Computed values

CuMn4AlSe8 [F-43m] | r²SCAN | calculated band gap of the insulating spin channel: 0.75 eV